Calculated properties

crystal & space group & functional & remark & unit-cell volume (8 atoms) [Å³] & volume per atom [Å³] \\
\hline
Mn₄SeTe₃ & P4mm, tetragonal & PBE+D3(BJ) & not the ground state & 162.4 & 20.30 \\